Q: What does HSE06 give for a silicon-for-gallium substitution in CsGaSe2 (space group C2/c) (on 1 of 8 sublattice sites)?
A: The calculated largest spacing between adjacent energy levels near the Fermi level is 2.897 eV and the calculated energy gap between occupied and unoccupied states is 0.000 eV.